First-principles data

Compound; Symmetry; Method; Result
Heusler LiAg2Sn; -; r²SCAN; "mean Bader charge (Li) 0.87 e; mean Bader charge (Ag) -0.42 e; mean Bader charge (Sn) -0.03 e"
Ac2UAs2N2; C2/m; r²SCAN; "mean Bader charge (Ac) 1.99 e; mean Bader charge (U) 2.15 e; mean Bader charge (As) -1.54 e; mean Bader charge (N) -1.53 e"
SrIrAuGa2; P4/nmm; r²SCAN; "mean Bader charge (Sr) 1.44 e; mean Bader charge (Ir) -1.42 e; mean Bader charge (Au) -0.84 e; mean Bader charge (Ga) 0.41 e"
Pd4Zn2GaSn; P4/mmm; r²SCAN; "mean Bader charge (Pd) -0.54 e; mean Bader charge (Zn) 0.49 e; mean Bader charge (Ga) 0.58 e; mean Bader charge (Sn) 0.60 e"
RhBi3Te; P21/m; r²SCAN+rVV10; "mean Bader charge (Rh) -0.66 e; mean Bader charge (Bi) 0.39 e; mean Bader charge (Te) -0.50 e"
Ca2Co12Si7; P-6; r²SCAN; "mean Bader charge (Ca) 1.35 e; mean Bader charge (Co) -0.37 e; mean Bader charge (Si) 0.25 e"
La2PdGa3; P63/mmc; r²SCAN; "mean Bader charge (La) 1.18 e; mean Bader charge (Pd) -0.96 e; mean Bader charge (Ga) -0.47 e"
Ba3Sr2Sb3; P63/mcm; r²SCAN+rVV10; "mean Bader charge (Ba) 1.13 e; mean Bader charge (Sr) 1.36 e; mean Bader charge (Sb) -1.94 e"
h-boron nitride; -; r²SCAN+rVV10; "mean Bader charge (B) 2.31 e; mean Bader charge (N) -2.31 e"
TaNb2Ge; I-4; r²SCAN; "mean Bader charge (Ta) 0.33 e; mean Bader charge (Nb) 0.56 e; mean Bader charge (Ge) -1.45 e"
LaAgAl3; Cmcm; r²SCAN; "mean Bader charge (La) 1.40 e; mean Bader charge (Ag) -1.97 e; mean Bader charge (Al) 0.19 e"
NbCrPt2; P4/mmm; r²SCAN; "mean Bader charge (Nb) 1.29 e; mean Bader charge (Cr) 0.80 e; mean Bader charge (Pt) -1.05 e"
Ca9Al4; I4/m; r²SCAN; "mean Bader charge (Ca) 1.21 e; mean Bader charge (Al) -2.63 e"
Cs2PaSe3; C2/m; r²SCAN+rVV10; "mean Bader charge (Cs) 0.77 e; mean Bader charge (Pa) 2.12 e; mean Bader charge (Se) -1.22 e"
Zr6FeZn; I4/mmm; r²SCAN; "mean Bader charge (Zr) 0.41 e; mean Bader charge (Fe) -1.29 e; mean Bader charge (Zn) -1.18 e"
Y3PtO; Cmcm; r²SCAN; "mean Bader charge (Y) 1.50 e; mean Bader charge (Pt) -2.79 e; mean Bader charge (O) -1.56 e"
Rb2SrCdBi2; Pmc21; r²SCAN+rVV10; "mean Bader charge (Rb) 0.68 e; mean Bader charge (Sr) 1.39 e; mean Bader charge (Cd) 0.06 e; mean Bader charge (Bi) -1.41 e"
V12PtGe3; Pmmm; r²SCAN; "mean Bader charge (V) 0.54 e; mean Bader charge (Pt) -2.31 e; mean Bader charge (Ge) -1.40 e"
Ti3C2Sb; P63/mmc; r²SCAN; "mean Bader charge (Ti) 1.61 e; mean Bader charge (C) -1.97 e; mean Bader charge (Sb) -0.88 e"
CaY2Mg; P4/mmm; r²SCAN; "mean Bader charge (Ca) 1.10 e; mean Bader charge (Y) 0.16 e; mean Bader charge (Mg) -1.42 e"
ordered Sr0.5Ca0.5SbAs; Pm; r²SCAN+rVV10; "mean Bader charge (Sr) 1.40 e; mean Bader charge (Ca) 1.42 e; mean Bader charge (Sb) -0.54 e; mean Bader charge (As) -0.87 e"
Rb3H3As2O8; P1; r²SCAN; "mean Bader charge (Rb) 0.89 e; mean Bader charge (H) 0.63 e; mean Bader charge (As) 2.77 e; mean Bader charge (O) -1.26 e"
ScPd2; C2/m; r²SCAN; "mean Bader charge (Sc) 1.62 e; mean Bader charge (Pd) -0.81 e"
K4Pu3SbS8; R-3m; r²SCAN+rVV10; "mean Bader charge (K) 0.80 e; mean Bader charge (Pu) 1.81 e; mean Bader charge (Sb) 1.30 e; mean Bader charge (S) -1.24 e"